First-principles data

## NbSnS2Se2 (P-3m1), +0.5% biaxial strain in the (0001) plane
PBEsol+DMFT results
electronic heat capacity coefficient γ: 7.050 mJ/(mol K²)

## MoCoRhGa (P4/nmm), 1 + 1 superlattice
PBEsol+DMFT results
electronic heat capacity coefficient γ: 17.004 mJ/(mol K²)

## Sc2FeCuCo4C2 (I4/mmm)
PBEsol+DMFT results
electronic heat capacity coefficient γ: 23.31 mJ/(mol K²)

## TiPd (P4/nmm), on the lattice of TiAg
PBEsol+DMFT results
electronic heat capacity coefficient γ: 5.962 mJ/(mol K²)

## Sr2RhGa6 (P-3m1)
PBEsol+DMFT results
electronic heat capacity coefficient γ: 10.944 mJ/(mol K²)

## TiCrMo2C2N2 (P-3m1), 2 + 2 superlattice
PBEsol+DMFT results
electronic heat capacity coefficient γ: 13.640 mJ/(mol K²)

## MnFe2Co3 (P2/m)
PBEsol+DMFT results
electronic heat capacity coefficient γ: 49.392 mJ/(mol K²)

## Ir2Ni (P-3m1)
PBEsol+DMFT results
electronic heat capacity coefficient γ: 10.116 mJ/(mol K²)